| compound | symmetry | functional | bulk modulus B [GPa] |
|---|---|---|---|
| Ag1 Au8 Zn2 | #12 | r2SCAN | 138 |
| Al1 O2 Pt3 | #164 | r2SCAN | 241 |